Calculated properties

crystal & symmetry & functional & computed band gap [eV] \\
\hline
GeN$_{4}$H$_{10}$F$_{6}$ & P2$_{1}$/c & r²SCAN+rVV10 & 5.69 \\
TlLa2ScO6 & P21/c & DFT (r2SCAN) & 3.20 \\